r2SCAN + SOC predicts that Mn3Au4 (space group I4/mmm) has a MAE density of -4.64 MJ/m³ and a magnetic anisotropy energy (MAE) of -1.1 meV per magnetic atom.
r2SCAN + SOC gives Ni9RhPt2 (space group P4/mmm) a MAE density of 0.74 MJ/m³, a magnetic anisotropy energy (MAE) of 0.065 meV per magnetic atom, an anisotropy field of 2.4 T, a dimensionless magnetic hardness (κ) of 1.25, a theoretical maximum energy product of 117 kJ/m³ and a magnetization due to electron spin of 0.77 T.
r2SCAN + SOC predicts that cesium chromium trichloride (CsCrCl3) (space group C2/c) has a MAE density of 0.18 MJ/m³ and a magnetic anisotropy energy (MAE) of 0.15 meV per magnetic atom.
r2SCAN + SOC predicts that cesium chromium tribromide (CsCrBr3) (space group C2/c) has a MAE density of 0.19 MJ/m³ and a magnetic anisotropy energy (MAE) of 0.19 meV per magnetic atom.